We ran GGA-PBEsol on AlNbO4 in P-421m and found that its unit cell volume (Z = 2) is 126.5 Å³.
When tetragonal Sc2RuNi in P4/mmm, no. 123 is calculated with r²SCAN, the unit cell volume (4 atoms) is 63.82 Å³ and the volume per atom is 15.96 Å³.
We ran GGA-PBEsol on orthorhombic Cu2ZnSiSe2Te2 in Fmm2, no. 42 and found that its volume of the conventional unit cell (32 atoms) is 745.4 Å³ and its volume per atom is 23.29 Å³.
We ran GGA-PBEsol on cubic NaAc2RuSe6 in Fm-3m, no. 225 (remark: not the ground state) and found that its unit cell volume is 978.6 Å³, its number of atoms in the cell is 40 and its volume per atom is 24.46 Å³.
We ran r²SCAN on monoclinic Cs2Nb3TcO12 in P2_1, no. 4 and found that its unit-cell volume is 574.2 Å³ and its number of formula units Z is 2.
When Ca2Co3Pb in R-3m is calculated with MACE-MPA-0 (machine-learned potential), the cell volume V (hexagonal axes, 18 atoms) is 337.8 Å³.
When Cu2NiO2 in R-3m is calculated with r²SCAN (remark: doubtful), the unit cell volume (hexagonal axes) is 146.2 Å³ and the number of formula units Z is 3.
When trigonal RbLaSi2Te2O12 in P312, no. 149 is calculated with r²SCAN+rVV10, the conventional cell volume (18 atoms) is 244.8 Å³ and the volume per atom is 13.60 Å³.
We ran optB88-vdW on alpha-elemental gallium and found that its cell volume V is 162.4 Å³ and its number of atoms in the cell is 8.
When rhombohedral GeSi3 in R3m, no. 160 is calculated with GFN1-xTB (tight binding), the unit-cell volume (hexagonal axes) is 270.4 Å³, the number of formula units Z is 3 and the volume per atom is 22.53 Å³.
We ran r²SCAN+rVV10 on La2CoSb3 in P-1 and found that its unit cell volume is 343.6 Å³ and its number of atoms in the cell is 12.
When trigonal CaBePH in P3m1, no. 156 is calculated with MACE-MPA-0 (machine-learned potential), the volume of the conventional unit cell (4 atoms) is 54.30 Å³.
We ran r²SCAN+rVV10 on orthorhombic CuNiFeS4 in Imma, no. 74 and found that its unit cell volume is 426.2 Å³ and its number of atoms in the cell is 28.
When trigonal WNi6In in P-3m1, no. 164 is calculated with r²SCAN, the conventional cell volume is 192.8 Å³ and the number of atoms in the cell is 16.
When cubic Pt2MnO4 in Fd-3m, no. 227 is calculated with PBE+U, the volume of the conventional unit cell (56 atoms) is 734.2 Å³.
When trigonal CoRu5Ni6Cu3 in P31m, no. 157 is calculated with PET-OMat-S (machine-learned potential), the unit cell volume is 181.9 Å³ and the number of formula units Z is 1.